DFT results

Crystal; Space group; Functional; Electron mobility at 300 K (mean over directions) [cm²/(V s)]; Electron mobility at 300 K (in the basal plane) [cm²/(V s)]; Electron mobility at 300 K (along c) [cm²/(V s)]; Hole mobility at 300 K (mean over directions) [cm²/(V s)]; Hole mobility at 300 K (in the basal plane) [cm²/(V s)]; Hole mobility at 300 K (along c) [cm²/(V s)]
ordered LiBa0.5Sr0.5Sb; P-3m1, #164; PBEsol on HSE06 bands + spin-orbit coupling; 56.39; 72.14; 24.89; 146.2; 123.3; 191.8